r²SCAN gives Sc3Au4Al7 in C2/m an elastic stiffness C44 of 72.5 GPa, an elastic stiffness C55 of 44.5 GPa, an elastic stiffness C66 of 53.2 GPa, an elastic stiffness C15 of -1.7 GPa, an elastic stiffness C25 of -6.4 GPa and an elastic stiffness C35 of -2.3 GPa.
r²SCAN gives alpha-plumbic oxide in Pbcn an elastic stiffness C11 of 198 GPa, an elastic stiffness C12 of 110 GPa, an elastic stiffness C13 of 119 GPa, an elastic stiffness C22 of 156 GPa, an elastic stiffness C23 of 71.1 GPa and an elastic stiffness C33 of 201 GPa.
r²SCAN predicts that Sr2Ag3In in Cm has an elastic stiffness C46 of 5.0 GPa.
r²SCAN predicts that Y3Ga in Immm has an elastic stiffness C11 of 92.7 GPa, an elastic stiffness C12 of 32.9 GPa, an elastic stiffness C13 of 37.4 GPa, an elastic stiffness C22 of 95.2 GPa, an elastic stiffness C23 of 13.8 GPa and an elastic stiffness C33 of 106 GPa.
r²SCAN+U gives Mn3Fe2Ti(PO4)6 in P1 an elastic stiffness C44 of 58.6 GPa, an elastic stiffness C55 of 54.0 GPa, an elastic stiffness C66 of 50.3 GPa, an elastic stiffness C14 of -0.1 GPa, an elastic stiffness C15 of -9.2 GPa and an elastic stiffness C16 of -0.7 GPa.
r²SCAN+rVV10 predicts that C3H4BN2Cl3 in P-1 has an elastic stiffness C11 of 24.7 GPa, an elastic stiffness C12 of 13.5 GPa, an elastic stiffness C13 of 7.4 GPa, an elastic stiffness C22 of 38.2 GPa, an elastic stiffness C23 of 3.3 GPa and an elastic stiffness C33 of 22.3 GPa.
r²SCAN+rVV10 gives Pt2GeBi3 in Pm an elastic stiffness C11 of 124 GPa, an elastic stiffness C12 of 96.8 GPa, an elastic stiffness C13 of 73.0 GPa, an elastic stiffness C22 of 123 GPa, an elastic stiffness C23 of 65.3 GPa and an elastic stiffness C33 of 186 GPa.
r²SCAN+rVV10 gives hexagonal trisodium antimonide an elastic stiffness C11 of 48.1 GPa, an elastic stiffness C12 of 15.6 GPa, an elastic stiffness C13 of 4.3 GPa, an elastic stiffness C33 of 52.3 GPa and an elastic stiffness C44 of 9.6 GPa.
r²SCAN predicts that Er2Al3Si2 in C2/m has an elastic stiffness C46 of 1.4 GPa.
r²SCAN gives Au4Al in Cmmm an elastic stiffness C44 of 38.7 GPa, an elastic stiffness C55 of 1.1 GPa and an elastic stiffness C66 of 45.6 GPa.
r²SCAN+rVV10 predicts that C10H7F2N3O in P-1 has an elastic stiffness C45 of 1.5 GPa, an elastic stiffness C46 of -2.5 GPa and an elastic stiffness C56 of -1.2 GPa.
r²SCAN+rVV10 gives BaBiCuTe3 in P21/m an elastic stiffness C44 of 17.1 GPa, an elastic stiffness C55 of 15.5 GPa, an elastic stiffness C66 of 34.0 GPa, an elastic stiffness C15 of -0.8 GPa, an elastic stiffness C25 of -2.0 GPa and an elastic stiffness C35 of 1.2 GPa.
r²SCAN predicts that Sr2WO5 in C2/c has an elastic stiffness C11 of 177 GPa, an elastic stiffness C12 of 36.2 GPa, an elastic stiffness C13 of 71.6 GPa, an elastic stiffness C22 of 154 GPa, an elastic stiffness C23 of 52.4 GPa and an elastic stiffness C33 of 238 GPa.
r²SCAN+rVV10 gives C30H24CoN4O8 in P-1 an elastic stiffness C11 of 41.8 GPa, an elastic stiffness C12 of 17.6 GPa, an elastic stiffness C13 of 26.3 GPa, an elastic stiffness C22 of 18.8 GPa, an elastic stiffness C23 of 15.6 GPa and an elastic stiffness C33 of 49.3 GPa.
r²SCAN predicts that silver(I) phosphate in C2/c has an elastic stiffness C44 of 9.5 GPa, an elastic stiffness C55 of 16.6 GPa, an elastic stiffness C66 of 18.8 GPa, an elastic stiffness C15 of -2.3 GPa, an elastic stiffness C25 of 1.3 GPa and an elastic stiffness C35 of 0.1 GPa.
r²SCAN+rVV10 gives V2WTe6 in C2/m an elastic stiffness C11 of 43.6 GPa, an elastic stiffness C12 of 9.1 GPa, an elastic stiffness C13 of 24.1 GPa, an elastic stiffness C22 of 100 GPa, an elastic stiffness C23 of 8.7 GPa and an elastic stiffness C33 of 56.2 GPa.
r²SCAN+rVV10 gives PdBi4 in P4/nbm an elastic stiffness C11 of 110 GPa, an elastic stiffness C12 of 49.9 GPa, an elastic stiffness C13 of 55.5 GPa, an elastic stiffness C33 of 63.9 GPa, an elastic stiffness C44 of 6.7 GPa and an elastic stiffness C66 of 26.7 GPa.
r²SCAN gives Sc2AuZn in P4/mmm an elastic stiffness C11 of 183 GPa, an elastic stiffness C12 of 36.4 GPa, an elastic stiffness C13 of 78.7 GPa, an elastic stiffness C33 of 149 GPa, an elastic stiffness C44 of 68.5 GPa and an elastic stiffness C66 of 38.9 GPa.
r²SCAN gives HfRhPdZn in I-4m2 an elastic stiffness C11 of 233 GPa, an elastic stiffness C12 of 155 GPa, an elastic stiffness C13 of 156 GPa, an elastic stiffness C33 of 253 GPa, an elastic stiffness C44 of 89.3 GPa and an elastic stiffness C66 of 117 GPa.
r²SCAN+U predicts that FeP3O11 in C2/c has an elastic stiffness C44 of 19.9 GPa, an elastic stiffness C55 of 39.5 GPa, an elastic stiffness C66 of 16.4 GPa, an elastic stiffness C15 of 16.0 GPa, an elastic stiffness C25 of 3.6 GPa and an elastic stiffness C35 of 14.4 GPa.
r²SCAN predicts that Sr3Ca2Ag4 in C2/m has an elastic stiffness C44 of 18.5 GPa, an elastic stiffness C55 of 12.1 GPa, an elastic stiffness C66 of 15.6 GPa, an elastic stiffness C15 of 3.9 GPa, an elastic stiffness C25 of 0.7 GPa and an elastic stiffness C35 of 6.0 GPa.
r²SCAN gives Ti3NiIr2In2Al in Amm2 an elastic stiffness C11 of 241 GPa, an elastic stiffness C12 of 92.6 GPa, an elastic stiffness C13 of 122 GPa, an elastic stiffness C22 of 292 GPa, an elastic stiffness C23 of 132 GPa and an elastic stiffness C33 of 280 GPa.
r²SCAN predicts that TaNb3Mn8 in P1 has an elastic stiffness C11 of 218 GPa, an elastic stiffness C12 of 6.6 GPa, an elastic stiffness C13 of 49.4 GPa, an elastic stiffness C22 of 212 GPa, an elastic stiffness C23 of 40.5 GPa and an elastic stiffness C33 of 254 GPa.
r²SCAN gives Sr2NiAl4Ge2 in I4/mmm an elastic stiffness C11 of 148 GPa, an elastic stiffness C12 of 31.0 GPa, an elastic stiffness C13 of 27.2 GPa, an elastic stiffness C33 of 88.6 GPa, an elastic stiffness C44 of 43.7 GPa and an elastic stiffness C66 of 60.2 GPa.
r²SCAN gives LaMg11Ni in C2/m an elastic stiffness C44 of 43.6 GPa, an elastic stiffness C55 of 26.7 GPa, an elastic stiffness C66 of 18.4 GPa, an elastic stiffness C15 of 3.1 GPa, an elastic stiffness C25 of -5.8 GPa and an elastic stiffness C35 of 2.2 GPa.
r²SCAN+rVV10 predicts that C6H4CuN5 in P-1 has an elastic stiffness C44 of 16.4 GPa, an elastic stiffness C55 of 12.7 GPa, an elastic stiffness C66 of 14.8 GPa, an elastic stiffness C14 of 1.3 GPa, an elastic stiffness C15 of -3.7 GPa and an elastic stiffness C16 of -1.9 GPa.
r²SCAN gives La2ZnIn2 in C2/m an elastic stiffness C46 of -0.5 GPa.
r²SCAN+rVV10 predicts that YAlSe3 in Ama2 (remark: elastically unstable) has an elastic stiffness C11 of 84.5 GPa, an elastic stiffness C12 of 12.7 GPa, an elastic stiffness C13 of 17.5 GPa, an elastic stiffness C22 of 23.2 GPa, an elastic stiffness C23 of 6.0 GPa and an elastic stiffness C33 of 66.8 GPa.
r²SCAN+rVV10 gives C9H8CuN4O3 in P-1 an elastic stiffness C45 of -3.0 GPa, an elastic stiffness C46 of -0.7 GPa and an elastic stiffness C56 of 2.8 GPa.
r²SCAN predicts that CaTi3O7 in Pnma has an elastic stiffness C11 of 32.1 GPa, an elastic stiffness C12 of 31.9 GPa, an elastic stiffness C13 of 8.6 GPa, an elastic stiffness C22 of 243 GPa, an elastic stiffness C23 of 21.4 GPa and an elastic stiffness C33 of 188 GPa.
r²SCAN predicts that Zr6C3O2N in C2/m has an elastic stiffness C11 of 415 GPa, an elastic stiffness C12 of 126 GPa, an elastic stiffness C13 of 133 GPa, an elastic stiffness C22 of 415 GPa, an elastic stiffness C23 of 139 GPa and an elastic stiffness C33 of 375 GPa.
r²SCAN predicts that ScPdCuGa in F-43m has an elastic stiffness C11 of 151 GPa, an elastic stiffness C12 of 117 GPa and an elastic stiffness C44 of 38.2 GPa.